The (0 0 1) face of Os1 Sm3 (Pnma) (Os termination above Sm) was studied in DFT (r2SCAN), where its displacement of surface osmium atoms away from the middle of the slab equals -0.65 angstrom.

Within DFT (r2SCAN), the (0 1 0) face of P1 Sc3 (Pnma) (Sc termination above ScP) is found to have a displacement of surface scandium atoms away from the middle of the slab of -0.16 angstrom.

Within DFT (r2SCAN), the (1 0 1) face of Co1 Pd7 (I4/mmm) (a half layer of Co termination above Pd) is found to have a displacement of surface cobalt atoms away from the middle of the slab of -0.31 angstrom.

Within r2SCAN+U, the (0 0 1) face of Co1 O10 P2 V2 (P21/c) (O (out of O2P) termination above O, V, O, OP (out of O2P) and O) is found to have a displacement of surface oxygen atoms away from the middle of the slab of 0.02 angstrom.